[PBEsol] ordered CuGaSe1.5S0.5 in C2, at 2 GPa: lowest ω_opt(Γ) (< 0 if imaginary) = 62.09 1/cm
[MACE-MPA-0 (machine-learned potential)] TiRuRhGe in F-43m, on the lattice of MnRuRhGe: lowest ω_opt(Γ) (< 0 if imaginary) = 187.9 1/cm
[PBEsol] TiAg3NaS4 in P-43m: lowest ω_opt(Γ) (< 0 if imaginary) = 41.92 1/cm, mean clamped-ion dielectric constant = 5.637, mean phonon thermal conductivity κph at a temperature of 300 K = 2.287 W/m-K, average κL at 300 K (isotopically pure) = 2.293 W/m-K, orientationally averaged refractive index in the long-wavelength limit = 2.374, refractive index difference ne − no = 0.000
[rVV10] IO2F in Cc, +3% biaxial strain in the (010) plane: lowest ω_opt(Γ) (< 0 if imaginary) = 77.62 1/cm
[rVV10] SnHf2S4TeSe in Cm: lowest ω_opt(Γ) (< 0 if imaginary) = 37.93 1/cm
[r2SCAN] ordered Hf0.5Zr0.5O2 in C2/m: lowest ω_opt(Γ) (< 0 if imaginary) = 72.45 1/cm
[HSE06] Ni2BaP2 in I4/mmm, ε_biax = +2.4% in the (001) plane: lowest ω_opt(Γ) (< 0 if imaginary) = -78.24 1/cm
[PBEsol] Y4SbP2Se in P2/m: lowest ω_opt(Γ) (< 0 if imaginary) = 90.93 1/cm
[LDA+U] ZnSc2SiO6 in R3: lowest ω_opt(Γ) (< 0 if imaginary) = 141.5 1/cm, mean clamped-ion dielectric constant = 4.419, orientationally averaged refractive index in the long-wavelength limit = 2.102, refractive index difference ne − no = -0.060
[r2SCAN] LuCuO2 in P63/mmc: lowest ω_opt(Γ) (< 0 if imaginary) = 29.26 1/cm, mean clamped-ion dielectric constant = 4.796, orientationally averaged refractive index in the long-wavelength limit = 2.190, refractive index difference ne − no = -0.176
[r2SCAN] Ni5Co in P4/mmm: lowest ω_opt(Γ) (< 0 if imaginary) = 113.9 1/cm
[PET-OMat-S (machine-learned potential)] ordered SrInP0.5As0.5 in P-6m2, fixed Sr2Au2PAs cell: lowest ω_opt(Γ) (< 0 if imaginary) = -94.45 1/cm
[PBEsol] ZrGe2N4 in R3m: lowest ω_opt(Γ) (< 0 if imaginary) = 88.39 1/cm
[PBEsol] RbZnBi in P-6m2: lowest ω_opt(Γ) (< 0 if imaginary) = 55.15 1/cm
[HSE06] BiHfZn in P4/nmm: lowest ω_opt(Γ) (< 0 if imaginary) = 67.58 1/cm
[r2SCAN] ordered Cd0.5Hg0.5S in Pmn21: lowest ω_opt(Γ) (< 0 if imaginary) = 21.59 1/cm